Formula, Space group, Case, Theory, Remark, Result
yttrium zinc germanide (Y2Zn2Ge3), "Cmcm, orthorhombic", -, r2SCAN meta-GGA, -, "absorption cross section per particle volume (C_abs/V) for a small sphere immersed in water, 400 to 700 nm 11 μm²/μm³; absorption cross section per particle volume (C_abs/V) for a small sphere immersed in water, 700 to 1350 nm 4.4 μm²/μm³"
La3Ru in contact with amorphous zirconia, -, -, r2SCAN with HSE06 band edges, a learned potential made the glass; doubtful, hole barrier height 4.322 eV
beta-gallium(III) oxide, "C2/m, monoclinic", complex formed by iron at the gallium position and zirconium at the gallium position (FeGa–ZrGa), HSE06 hybrid DFT, -, total magnetic moment in charge state +1 5 μB; total magnetic moment in charge state 0 4 μB
beta-diantimony tetroxide, "C2/c, monoclinic", -, r2SCAN meta-GGA, -, stiffness coefficient c11 271 GPa; stiffness coefficient c12 54.5 GPa; stiffness coefficient c13 53.6 GPa; stiffness coefficient c22 195 GPa; stiffness coefficient c23 67.2 GPa; stiffness coefficient c33 180 GPa
Nb3SiTe6, "Pnma, orthorhombic", -, r2SCAN+rVV10, -, Nb 4d partial density of states at the Fermi level per eV per Nb atom 0.82; Si 3p partial density of states at the Fermi level per eV per Si atom 0.037; Te 5s partial density of states at the Fermi level per eV per Te atom 0.010; Te 5p partial density of states at the Fermi level per eV per Te atom 0.14
Fe4OF7, P21, -, r2SCAN+U shifted to the HSE06 gap, -, calculated optical absorption onset relative to Eg 0.44 eV; absorption threshold for vertical transitions at α = 10 μm⁻¹ 3.01 eV; α_dir(589 nm) 0.34 per μm; theoretical maximum power conversion efficiency of a 0.5 μm thick solar cell from direct absorption 7.3 %
Ba3TeSe2, "Immm, orthorhombic", -, r2SCAN+rVV10, -, bulk modulus B 37 GPa
Mg-Sc-Pt-Zn compound MgScPtZn, "F-43m, cubic", -, DFT-LDA, -, "elastic stiffness coefficient c44 72.18 GPa; Poisson's ratio (Voigt–Reuss–Hill average) 0.332; speed of sound (longitudinal, polycrystalline) 4.552 km/s; vt (polycrystal) 2.284 km/s; θD from the mean sound velocity 301.7 K"